At the DFT (PBEsol) level, GaTeS (space group #14) shows a unit cell volume of 282.5 Å³ and a number of formula units Z of 4. At the rigid-ion Morse (force field) level, SnTiSr2O6 (space group #225) shows a unit cell volume (Z = 4) of 509.4 Å³. According to MACE-MPA-0 (machine-learned potential), Ca2Ba2P2O (space group #139) has a unit cell volume (14 atoms) of 365.6 Å³. According to DFT (PBEsol), Ga2CoRu (space group #225) has a unit cell volume (Z = 4) of 199.9 Å³. At the DFT (r2SCAN) level, ZnNi2W (space group #225) shows a unit cell volume (Z = 4) of 198.1 Å³. According to DFT (PBEsol), In3GaS4 (space group Cmcm) has a unit cell volume (32 atoms) of 769.2 Å³ and a volume per atom of 24.04 Å³. According to MACE-MPA-0 (machine-learned potential), ordered Na0.5Li0.5O (space group #65) has a unit cell volume (16 atoms) of 209.5 Å³. According to DFT (r2SCAN), ordered CrAs0.5P0.5 (space group #51) has a unit cell volume of 124.7 Å³ and a number of atoms in the cell of 8.